{"compound": "MgTiO3", "space_group": "R-3", "system": "R-3 order with 62% unlike pairs", "method": "DFT (PBEsol)", "E_form [eV atom⁻¹]": -2.99, "lab value": "MgTiO3 (geikelite, R-3): formation enthalpy = -1572.8 kJ/mol (298.15 K)"}
{"compound": "C in place of Ge at the interface of NiGe(212) on Ge(001)", "system": "1.55×10¹⁴ per cm²", "method": "r2SCAN meta-GGA", "remark": "another sort of site lies lower; the contact is strongly strained; a lone dopant may differ; an idealized interface; this method failed its lab check", "energy of segregation from the germanium interior to the interface [eV]": -0.55, "bulk-to-interface segregation energy ΔE_seg (NiGe bulk reference) [eV]": -0.89, "partition energy ΔE_part (NiGe − Ge) [eV]": 0.34}